Calculated properties

1. tetragonal TaPd6Zn (space group P4/mmm): HSE06 hybrid DFT volume of the conventional unit cell (Z = 1) 119.4 Å³, volume per atom 14.93 Å³